DFT (LDA) predicts that BaTiP<sub>2</sub> (R-3m) (fixed BaZrP<sub>2</sub> cell) has a density of electronic states g(E) within roughly 0.2 eV on either side of the Fermi level of 0.303 states/eV per atom and an average electron speed at the Fermi level of 4.651 10⁵ m/s.